Simulation summary

Formula; Symmetry; Method; Remark; Result
Ta3Mn2Rh; P4/mmm, tetragonal; r²SCAN; -; "elastic constant (C11) 415 GPa; elastic constant (C12) 133 GPa; elastic constant (C13) 203 GPa; elastic constant (C33) 352 GPa; elastic constant (C44) 91.5 GPa; elastic constant (C66) 77.3 GPa"
NiPd2Te4; C2/m; r²SCAN; -; "elastic constant (C11) 115 GPa; elastic constant (C12) 73.2 GPa; elastic constant (C13) 52.1 GPa; elastic constant (C22) 136 GPa; elastic constant (C23) 58.1 GPa; elastic constant (C33) 143 GPa"
Bi2Te; P-3m1; r2SCAN+rVV10; -; "elastic constant (C11) 76.1 GPa; elastic constant (C12) 22.7 GPa; elastic constant (C13) 25.0 GPa; elastic constant (C33) 37.2 GPa; elastic constant (C44) 25.8 GPa; elastic constant (C14) -14.5 GPa"
Mg3AuZn2; Cmmm, orthorhombic; r²SCAN; -; "elastic constant (C11) 125 GPa; elastic constant (C12) 13.0 GPa; elastic constant (C13) 66.3 GPa; elastic constant (C22) 120 GPa; elastic constant (C23) 63.0 GPa; elastic constant (C33) 77.7 GPa"
Nb3W2Mo3; Immm, orthorhombic; r²SCAN; -; "elastic constant (C11) 446 GPa; elastic constant (C12) 152 GPa; elastic constant (C13) 143 GPa; elastic constant (C22) 382 GPa; elastic constant (C23) 208 GPa; elastic constant (C33) 382 GPa"
AgFeP2O7; P21/c; r2SCAN+U; -; "elastic constant (C44) 65.0 GPa; elastic constant (C55) 35.4 GPa; elastic constant (C66) 45.9 GPa; elastic constant (C15) -5.6 GPa; elastic constant (C25) -14.0 GPa; elastic constant (C35) 0.2 GPa"
BaAg2S2; P-3m1, trigonal; r²SCAN; -; "elastic constant (C11) 88.7 GPa; elastic constant (C12) 36.4 GPa; elastic constant (C13) 38.7 GPa; elastic constant (C33) 94.9 GPa; elastic constant (C44) 12.6 GPa; elastic constant (C14) 3.4 GPa"
AuSnSb2; Cmmm, orthorhombic; r2SCAN+rVV10; -; "elastic constant (C11) 142 GPa; elastic constant (C12) 31.0 GPa; elastic constant (C13) 26.8 GPa; elastic constant (C22) 105 GPa; elastic constant (C23) 81.6 GPa; elastic constant (C33) 119 GPa"
Ba3LaTa2O9; P-3m1; r²SCAN; -; "elastic constant (C11) 230 GPa; elastic constant (C12) 94.7 GPa; elastic constant (C13) 108 GPa; elastic constant (C33) 159 GPa; elastic constant (C44) 79.7 GPa; elastic constant (C14) -22.3 GPa"
Ca3AuZn2; P4/mmm, tetragonal; r²SCAN; -; "elastic constant (C11) 62.8 GPa; elastic constant (C12) 33.6 GPa; elastic constant (C13) 31.3 GPa; elastic constant (C33) 61.1 GPa; elastic constant (C44) 26.7 GPa; elastic constant (C66) 28.7 GPa"
SrNi2Cu4; I4/mmm, tetragonal; r²SCAN; -; "elastic constant (C11) 156 GPa; elastic constant (C12) 113 GPa; elastic constant (C13) 69.5 GPa; elastic constant (C33) 204 GPa; elastic constant (C44) 42.7 GPa; elastic constant (C66) 54.2 GPa"
TiWB2; Pmc21; r²SCAN; -; "elastic constant (C44) 234 GPa; elastic constant (C55) 281 GPa; elastic constant (C66) 231 GPa"
Ba2PdAl3; P63/mmc, hexagonal; r²SCAN; -; "elastic constant (C11) 50.0 GPa; elastic constant (C12) 19.6 GPa; elastic constant (C13) 32.5 GPa; elastic constant (C33) 113 GPa; elastic constant (C44) 31.1 GPa"
C13H5Cl4N2S; P-1, triclinic; r2SCAN+rVV10; -; "elastic constant (C45) -0.1 GPa; elastic constant (C46) -0.6 GPa; elastic constant (C56) -0.3 GPa"
Bi2Se3; C2/m; r2SCAN+rVV10; -; "elastic constant (C44) 32.1 GPa; elastic constant (C55) 11.7 GPa; elastic constant (C66) 0.3 GPa; elastic constant (C15) -7.8 GPa; elastic constant (C25) 4.7 GPa; elastic constant (C35) -4.1 GPa"
Ba3Cu2Sb4; C2/m, monoclinic; r2SCAN+rVV10; -; "elastic constant (C44) 21.1 GPa; elastic constant (C55) 23.4 GPa; elastic constant (C66) 22.1 GPa; elastic constant (C15) 0.8 GPa; elastic constant (C25) -10.2 GPa; elastic constant (C35) -2.9 GPa"
ScNi5B2; Immm, orthorhombic; r²SCAN; -; "elastic constant (C44) 64.6 GPa; elastic constant (C55) 172 GPa; elastic constant (C66) 127 GPa"
IrZnIn; Imma, orthorhombic; r²SCAN; -; "elastic constant (C11) 292 GPa; elastic constant (C12) 93.5 GPa; elastic constant (C13) 88.7 GPa; elastic constant (C22) 174 GPa; elastic constant (C23) 117 GPa; elastic constant (C33) 163 GPa"
Bi9Sb; Cm, monoclinic; r2SCAN+rVV10; -; "elastic constant (C11) 46.7 GPa; elastic constant (C12) 35.5 GPa; elastic constant (C13) 25.6 GPa; elastic constant (C22) 79.6 GPa; elastic constant (C23) 14.3 GPa; elastic constant (C33) 64.9 GPa"
Y2NiAu3; Pmm2, orthorhombic; r²SCAN; elastically unstable; "elastic constant (C44) 18.0 GPa; elastic constant (C55) -38.3 GPa; elastic constant (C66) 38.3 GPa"
Hf2FeRu; P4/mmm, tetragonal; r²SCAN; -; "elastic constant (C11) 363 GPa; elastic constant (C12) 93.3 GPa; elastic constant (C13) 91.0 GPa; elastic constant (C33) 366 GPa; elastic constant (C44) 75.0 GPa; elastic constant (C66) 81.3 GPa"
La6As5Te; C2/m, monoclinic; r2SCAN+rVV10; -; "elastic constant (C44) 57.7 GPa; elastic constant (C55) 57.7 GPa; elastic constant (C66) 43.4 GPa; elastic constant (C15) -20.1 GPa; elastic constant (C25) 20.4 GPa; elastic constant (C35) 0.0 GPa"
C12H22CdCl2N4S2; P-1, triclinic; r2SCAN+rVV10; -; "elastic constant (C44) 11.3 GPa; elastic constant (C55) 4.0 GPa; elastic constant (C66) 10.8 GPa; elastic constant (C14) 6.5 GPa; elastic constant (C15) -2.1 GPa; elastic constant (C16) -8.7 GPa"
Y5MgS6; C2/m, monoclinic; r²SCAN; -; elastic constant (C46) 29.2 GPa
Dy2ReB6; Pbam, orthorhombic; r²SCAN; -; "elastic constant (C44) 204 GPa; elastic constant (C55) 209 GPa; elastic constant (C66) 200 GPa"
Pd2PtSe6; C2/m, monoclinic; r2SCAN+rVV10; -; "elastic constant (C44) 37.7 GPa; elastic constant (C55) 9.4 GPa; elastic constant (C66) 6.9 GPa; elastic constant (C15) 1.0 GPa; elastic constant (C25) 4.4 GPa; elastic constant (C35) 17.6 GPa"
C16H20CuN14; P-1, triclinic; r2SCAN+rVV10; -; "elastic constant (C45) 0.5 GPa; elastic constant (C46) -0.7 GPa; elastic constant (C56) -2.3 GPa"
SrSn3; R-3m, rhombohedral; r²SCAN; -; "elastic constant (C11) 62.4 GPa; elastic constant (C12) 18.6 GPa; elastic constant (C13) 23.9 GPa; elastic constant (C33) 25.7 GPa; elastic constant (C44) 14.3 GPa; elastic constant (C14) 2.3 GPa"
La3Zn2In; P4/mmm, tetragonal; r²SCAN; -; "elastic constant (C11) 67.6 GPa; elastic constant (C12) 39.5 GPa; elastic constant (C13) 40.7 GPa; elastic constant (C33) 66.2 GPa; elastic constant (C44) 34.3 GPa; elastic constant (C66) 35.4 GPa"
Ba2Pd3AgGe4; P-4m2, tetragonal; r²SCAN; -; "elastic constant (C11) 127 GPa; elastic constant (C12) 45.3 GPa; elastic constant (C13) 64.9 GPa; elastic constant (C33) 100 GPa; elastic constant (C44) 40.2 GPa; elastic constant (C66) 17.2 GPa"
BaYMgNbO6; P1; r²SCAN; -; "elastic constant (C11) 276 GPa; elastic constant (C12) 99.8 GPa; elastic constant (C13) 79.7 GPa; elastic constant (C22) 243 GPa; elastic constant (C23) 79.1 GPa; elastic constant (C33) 244 GPa"
Cu2Mg11O13; C2/m, monoclinic; r²SCAN; -; "elastic constant (C11) 327 GPa; elastic constant (C12) 107 GPa; elastic constant (C13) 53.0 GPa; elastic constant (C22) 315 GPa; elastic constant (C23) 103 GPa; elastic constant (C33) 308 GPa"